Simulation summary

triclinic CsKSb2SSe3 [No. 1] by DFT-LDA → unit cell volume (8 atoms) 262.0 Å³